Simulation summary

Compound; Space group; Method; Result
BaSn2S3; Pm; r2SCAN+rVV10; "nearest-neighbour Sn–S distance 2.43 Å; nearest-neighbour Ba–S distance 3.08 Å"
Li5AlSi2O8; C2; r2SCAN; "nearest-neighbour Si–O distance 1.60 Å; nearest-neighbour Al–O distance 1.75 Å; nearest-neighbour Li–O distance 1.84 Å"
FrKMnCl4; P2_1/m; r2SCAN+U+rVV10; "nearest-neighbour Mn–Cl distance 2.33 Å; nearest-neighbour K–Cl distance 3.12 Å; nearest-neighbour Fr–Cl distance 3.43 Å"
CaCo2Ga; R-3m; r2SCAN; "nearest-neighbour Co–Ga distance 2.39 Å; nearest-neighbour Ca–Co distance 2.74 Å"
Rb2NbTe2S; P-1; r2SCAN+rVV10; "nearest-neighbour Nb–S distance 2.36 Å; nearest-neighbour Nb–Te distance 2.62 Å; nearest-neighbour Rb–S distance 3.43 Å"
Tl3PuBr2Cl6; C2/m; r2SCAN+rVV10; "nearest-neighbour Pu–Cl distance 2.63 Å; nearest-neighbour Tl–Br distance 2.71 Å; nearest-neighbour Tl–Cl distance 2.89 Å"
C10H15NO3; P2_1; r2SCAN+rVV10; "nearest-neighbour H–O distance 0.97 Å; nearest-neighbour C–H distance 1.09 Å; nearest-neighbour C–O distance 1.23 Å; nearest-neighbour C–N distance 1.35 Å"
Sr2Mg4InSn3; P-4m2; r2SCAN; "nearest-neighbour Mg–Sn distance 2.76 Å; nearest-neighbour Mg–In distance 2.93 Å; nearest-neighbour Sr–Sn distance 3.62 Å"
Sr3Ca4Sn3N2; Cmmm; r2SCAN; "nearest-neighbour Ca–N distance 2.24 Å; nearest-neighbour Sr–N distance 2.61 Å; shortest Sn–Sn distance 3.11 Å; nearest-neighbour Sr–Sn distance 3.48 Å"
PtGeSb; P21/c; r2SCAN; "nearest-neighbour Pt–Ge distance 2.50 Å; nearest-neighbour Ge–Sb distance 2.68 Å"
Ac6WO12; R-3; r2SCAN; "nearest-neighbour W–O distance 1.96 Å; nearest-neighbour Ac–O distance 2.42 Å"
C13H15ClN2O6; P2_1; r2SCAN+rVV10; nearest-neighbour C–Cl distance 1.73 Å
Cs2AgCuBr4; Fddd; r2SCAN+rVV10; "nearest-neighbour Cu–Br distance 2.51 Å; nearest-neighbour Ag–Br distance 2.66 Å; nearest-neighbour Cs–Br distance 3.50 Å"
Ni5ZnP; P4/mmm; r2SCAN; "nearest-neighbour Ni–P distance 2.21 Å; nearest-neighbour Ni–Zn distance 2.52 Å"
Mg6Rh2Pt; P4_2/mnm; r2SCAN; "nearest-neighbour Mg–Pt distance 2.63 Å; nearest-neighbour Mg–Rh distance 2.76 Å"
AuV2O6; P-1; r2SCAN+U; "nearest-neighbour V–O distance 1.67 Å; nearest-neighbour Au–O distance 2.06 Å"
Rb3HoY2Se6; C2/m; r2SCAN+rVV10; "nearest-neighbour Ho–Se distance 2.87 Å; nearest-neighbour Y–Se distance 2.88 Å; nearest-neighbour Rb–Se distance 3.40 Å"
La2Pt4AuAl3; P-4m2; r2SCAN; "nearest-neighbour Pt–Al distance 2.48 Å; nearest-neighbour Pt–Au distance 2.76 Å; nearest-neighbour La–Pt distance 3.11 Å"
K2Li(NH2)3; P4_2/m; r2SCAN; "nearest-neighbour N–H distance 1.02 Å; nearest-neighbour Li–N distance 2.07 Å; nearest-neighbour K–N distance 2.81 Å"
MgTi5O10; P2_1/m; r2SCAN; "nearest-neighbour Ti–O distance 1.81 Å; nearest-neighbour Mg–O distance 2.00 Å"
magnesium cyanamide (MgCN2); P6_3/mmc; r2SCAN; "nearest-neighbour C–N distance 1.22 Å; nearest-neighbour Mg–N distance 2.20 Å"
Mn7B3; P6_3mc; r2SCAN; nearest-neighbour Mn–B distance 2.10 Å
BaYCo2O5; P1; r2SCAN+U; "nearest-neighbour Co–O distance 1.78 Å; nearest-neighbour Y–O distance 2.38 Å; nearest-neighbour Ba–O distance 2.69 Å"
Rb3Hg2Cl7; I4/mmm; r2SCAN+rVV10; "nearest-neighbour Hg–Cl distance 2.57 Å; nearest-neighbour Rb–Cl distance 3.22 Å"